Simulation summary

PBEsol+DMFT run on C2CuN2Se2 (C2/m), at 1 GPa finished: electronic heat capacity coefficient γ = 6.314 mJ/(mol K²)
DFT (r2SCAN) run on Ta4GaC2As (P-6m2) finished: energy above hull = 38 meV/atom, cohesive energy = 7.20 eV/atom, states at Fermi level = 0.28 per eV per atom, unenhanced Sommerfeld coefficient = 5.28 mJ/(mol K²), density = 13.04 g/cm³, formation energy with spin-orbit coupling = -0.599 eV/atom
DFT (r2SCAN) run on ZnInON (Pca21) finished: vibrational entropy (50 K) = 7.6 J/(mol K), vibrational entropy (100 K) = 26.4 J/(mol K), vibrational entropy (200 K) = 61.6 J/(mol K), vibrational entropy (298 K) = 90.4 J/(mol K), vibrational entropy (600 K) = 151.6 J/(mol K), vibrational entropy (1000 K) = 200.4 J/(mol K)
PBEsol+DMFT run on PdRu5Ge3 (Amm2), on the lattice of PdPt5Ge3 finished: electronic heat capacity coefficient γ = 41.580 mJ/(mol K²)
DFT (r2SCAN) run on Y2Cu3Zn (Fmmm) finished: energy above hull = 23 meV/atom, cohesive energy = 3.84 eV/atom, states at Fermi level = 0.72 per eV per atom, unenhanced Sommerfeld coefficient = 10.20 mJ/(mol K²), density = 6.42 g/cm³
DFT (r2SCAN) run on La2Au4Zn3Ge (P-4m2) finished: energy above hull = 56 meV/atom, cohesive energy = 3.61 eV/atom, states at Fermi level = 0.56 per eV per atom, unenhanced Sommerfeld coefficient = 13.3 mJ/(mol K²), density = 10.7 g/cm³, formation energy with spin-orbit coupling = -0.646 eV/atom
DFT (r2SCAN) run on NiCr5S8 (P2/m) finished: energy above hull = 13 meV/atom, cohesive energy = 4.22 eV/atom, states at Fermi level = 0.21 per eV per atom, unenhanced Sommerfeld coefficient = 6.9 mJ/(mol K²), density = 4.09 g/cm³
DFT (r2SCAN) run on FePd7 (Fm-3m) finished: energy above hull = 38 meV/atom, cohesive energy = 4.24 eV/atom, states at Fermi level = 1.03 per eV per atom, unenhanced Sommerfeld coefficient = 19.36 mJ/(mol K²), density = 11.33 g/cm³